First-principles data

We ran r2SCAN+D3(BJ) on monoclinic C6N6S3 (P2_1, no. 4) (at 2 GPa) and found that its mh* (harmonic average over directions) is 2.584 mₑ.
We ran mBJ+SOC on hexagonal PbAt2 (P6_3mc, no. 186) and found that its electron band mass is 0.20 mₑ.